Simulation summary

[r2SCAN+rVV10] La6TeSe2S3 (space group C2/m, No. 12): permittivity at 633 nm (ε1) = -2.2, permittivity at 633 nm (ε2) = 2.5
[r²SCAN] Ca2Al3 (space group Fdd2, No. 43): permittivity at 633 nm (ε1) = -11, permittivity at 633 nm (ε2) = 20
[r²SCAN] Cu8Zn2Ga (space group C2/m, No. 12): plasma frequency = 8.27 eV, rms Fermi velocity = 10.8 ×10⁵ m/s, resistivity times mean free path = 8.04 ×10⁻¹⁶ Ω m², lowest plasma frequency = 7.94 eV, highest plasma frequency = 8.50 eV, resistivity times mean free path along best axis = 7.65 ×10⁻¹⁶ Ω m²
[r²SCAN] Ti3MoCu4 (space group R-3m, No. 166): density = 7.285 g/cm³, mean distance to the nearest neighbour = 2.521 Å, lattice constant a = 4.298 Å, lattice constant c = 21.10 Å, mean distance from the Cu site to its first shell of neighbours = 2.729 Å
[r2SCAN+rVV10] Ag2Bi2Al2S3Cl8 (space group P-62c, No. 190): rms displacement along one axis at 298 K (Ag) = 0.184 Å, rms displacement along one axis at 298 K (Bi) = 0.145 Å, rms displacement along one axis at 298 K (Al) = 0.145 Å, rms displacement along one axis at 298 K (S) = 0.141 Å, rms displacement along one axis at 298 K (Cl) = 0.191 Å
[r²SCAN] Mo6NiZn3N2 (space group P1, No. 1): volume = 12.8 Å³ per atom
[r²SCAN] GdRu2 (space group Fd-3m, No. 227) (remark: not the ground state): density of states within about 0.2 eV of the Fermi level = 1.016 states/eV per atom, spin polarisation near the Fermi level = -23.13 %, largest spin moment on one atom = 7.158 μB
[r²SCAN] Fe5Ga2Si (space group P4/mmm): formation energy = -0.03 eV per atom